Simulation summary

With r2SCAN meta-GGA, we obtain for the Ga_Si-Ti_Si associate in 4H-silicon carbide (#186) a transition level above valence band (0/-1) of 0.07 eV.
With HSE06 hybrid DFT, we obtain for V_Mg in magnesium thioaluminate (#166) (remark: further charges may be stable) a transition level above valence band (+2/0) of 0.43 eV, a transition level below conduction band (+2/0) of 2.56 eV, a transition level above valence band (0/-2) of 1.18 eV and a transition level below conduction band (0/-2) of 1.80 eV.
With HSE06 hybrid DFT, we obtain for Sr on Hf's site next to Ta on Hf's site in HfO2 (Pca21) (remark: the host may rearrange around Sr_Hf–Ta_Hf(+2); the host may rearrange around Sr_Hf–Ta_Hf(+1)) a transition level above valence band (+2/+1) of 0.57 eV and a transition level below conduction band (+2/+1) of 5.52 eV.
Calculations on Al_Zr in SrZr(PO4)2 (#2) with HSE06 hybrid DFT (remark: further charges may be stable) yield a transition level above valence band (0/-1) of 0.94 eV and a transition level below conduction band (0/-1) of 5.15 eV.
With HSE06 hybrid DFT, we obtain for V_Ga in AgGaP2Se6 (#163) (remark: further charges may be stable) a transition level above valence band (-1/-2) of 0.87 eV, a transition level below conduction band (-1/-2) of 0.49 eV, a transition level above valence band (-2/-3) of 1.30 eV and a transition level below conduction band (-2/-3) of 0.06 eV.
With r²SCAN with HSE06 band edges, we obtain for Sb_Se in pyrite-type iron diselenide a transition level above valence band (0/-1) of 1.16 eV and a transition level below conduction band (0/-1) of 0.43 eV.
Calculations on H_i in sodium metathioborate (#167) with HSE06 hybrid DFT yield a transition level above valence band (+1/-1) of 1.51 eV and a transition level below conduction band (+1/-1) of 1.99 eV.
Calculations on V_As in Na3Cd2AsO6 (#12) with r²SCAN with HSE06 band edges yield a transition level above valence band (+1/0) of 0.83 eV, a transition level below conduction band (+1/0) of 2.14 eV, a transition level above valence band (0/-1) of 1.48 eV, a transition level below conduction band (0/-1) of 1.49 eV, a transition level above valence band (-1/-2) of 2.03 eV and a transition level below conduction band (-1/-2) of 0.93 eV.
Calculations on interstitial H in BaZn2O3 (Immm) with DD-RSH-CAM yield a transition level above valence band (+1/-1) of 3.85 eV and a transition level below conduction band (+1/-1) of 0.56 eV.
Calculations on Nb_Ti in magnesium titanium nitride Mg4TiN4 (#2) with DD-RSH-CAM (remark: further charges may be stable) yield a transition level above valence band (+1/0) of 3.21 eV and a transition level below conduction band (+1/0) of 0.04 eV.
With r²SCAN+rVV10 with HSE06 band edges, we obtain for S_O in C2H10As2N2O4 (#15) (8f site at (0.2, 0.1, 0.2)) (remark: further charges may be stable) a transition level above valence band (+1/0) of 0.65 eV and a transition level below conduction band (+1/0) of 4.12 eV.
Calculations on Al_Ge in Bi12GeO20 (#197) with HSE06 hybrid DFT (remark: further charges may be stable) yield a transition level above valence band (+1/-1) of 0.55 eV and a transition level below conduction band (+1/-1) of 3.07 eV.
Calculations on vanadium replacing Ti in titanium pyroarsenate (#15) with HSE06 hybrid DFT yield a transition level above valence band (+1/0) of 1.60 eV, a transition level below conduction band (+1/0) of 2.98 eV, a transition level above valence band (0/-1) of 2.98 eV and a transition level below conduction band (0/-1) of 1.60 eV.
With HSE06 hybrid DFT, we obtain for Ba_Cs in cesium holmium zinc telluride CsHoZnTe3 (#63) (remark: further charges may be stable; 4f levels left out) a transition level above valence band (+1/-1) of 1.95 eV and a transition level below conduction band (+1/-1) of 0.12 eV.
Calculations on Ga_i in gallium aluminum oxide Ga3AlO6 (#148) with HSE06 hybrid DFT yield a transition level above valence band (+3/+1) of 4.82 eV and a transition level below conduction band (+3/+1) of 0.47 eV.
With r²SCAN+rVV10 with HSE06 band edges, we obtain for O_As in Zn2Sn2As3P (#5) (crystallographic site 4c, frac. coords. [0.25, 0.74, 0.78]) (remark: further charges may be stable) a transition level above valence band (+1/-1) of 0.44 eV and a transition level below conduction band (+1/-1) of 0.53 eV.
Calculations on Al_Pb in barium hexafluoroplumbate (#148) with r²SCAN with HSE06 band edges (remark: further charges may be stable) yield a transition level above valence band (0/-1) of 3.10 eV and a transition level below conduction band (0/-1) of 2.26 eV.
With HSE06 hybrid DFT, we obtain for Be on B's site in CaGe(BO3)2 (R-3) (remark: further charges may be stable) a transition level above valence band (+2/+1) of 0.52 eV, a transition level below conduction band (+2/+1) of 6.18 eV, a transition level above valence band (+1/-1) of 1.33 eV and a transition level below conduction band (+1/-1) of 5.37 eV.
With HSE06 hybrid DFT, we obtain for Co_In in bixbyite indium sesquioxide (#206) (8a position with (x, y, z) = (0, 0, 0)) (remark: further charges may be stable) a transition level above valence band (+1/0) of 1.04 eV, a transition level below conduction band (+1/0) of 1.56 eV, a transition level above valence band (0/-1) of 1.86 eV and a transition level below conduction band (0/-1) of 0.73 eV.
Calculations on the Al_Mg-V_O associate in B1 magnesia with r2SCAN meta-GGA yield a transition level above valence band (+3/+2) of 1.44 eV and a transition level above valence band (+2/+1) of 2.56 eV.
Calculations on Ag on Bi's site in AgBiSCl2 (Cmcm) with HSE06 hybrid DFT (remark: further charges may be stable) yield a transition level above valence band (0/-1) of 0.00 eV, a transition level below conduction band (0/-1) of 1.96 eV, a transition level above valence band (-1/-2) of 0.03 eV and a transition level below conduction band (-1/-2) of 1.93 eV.
With HSE06 hybrid DFT, we obtain for B_C in Al2CS (#115) a transition level above valence band (+1/0) of 0.46 eV and a transition level below conduction band (+1/0) of 0.72 eV.
Calculations on V_Se in silver magnesium gallium selenide AgMgGaSe3 (#8) (2a position with (x, y, z) = (0.5, 0, 0.72)) with DD-RSH-CAM yield a transition level above valence band (+2/0) of 0.64 eV and a transition level below conduction band (+2/0) of 1.21 eV.
Calculations on F_O in Ca2(Se2O5)(SeO3) (#2) (site multiplicity 2, Wyckoff letter i, coordinates 0.25, 0.07, 0.96) with DD-RSH-CAM yield a transition level above valence band (+1/0) of 3.68 eV, a transition level below conduction band (+1/0) of 3.02 eV, a transition level above valence band (0/-1) of 3.91 eV and a transition level below conduction band (0/-1) of 2.79 eV.